HSE06 gives Zn2I3Br (space group Cmc21) a magnetic moment per formula unit of 0.00 μB. r²SCAN+rVV10 predicts that chalcopyrite lithium indium telluride (space group I-42d) has a magnetic moment per formula unit of 0.00 μB. PBEsol predicts that Hf7B10N2 (space group P-6m2) has a magnetic moment per formula unit of 0.00 μB. r²SCAN+rVV10 gives Y5AgTe4 (space group I4/m) a magnetic moment per formula unit of 0.00 μB. PBEsol+SOC gives Mn3HgS4 (space group Pmm2) (remark: not the ground state) a magnetic moment per formula unit of 14.99 μB. r²SCAN+rVV10 predicts that Bi2IrVTe6 (space group R3) has a magnetic moment per formula unit of 2.0 μB. r²SCAN+SOC gives CuTa2O6 (copper(II) tantalate) (space group P-1) (remark: not the ground state) a magnetic moment per formula unit of 1.00 μB. r2SCAN gives Co3Cu3Al2 (space group Fmmm) (remark: another spin order may be lower) a magnetic moment per formula unit of 3.49 μB. r2SCAN gives FeCoPt (space group P63/mmc) a magnetic moment per formula unit of 5.18 μB. r2SCAN predicts that Ni14CuZn5N4 (space group P4/m) has a magnetic moment per formula unit of 0.00 μB. PBE gives TbS (space group Fm-3m) (remark: 4f moments left out) a magnetic moment per formula unit of 0.00 μB. r2SCAN predicts that Co3Ni4Pt (space group P4/mmm) has a magnetic moment per formula unit of 9.37 μB.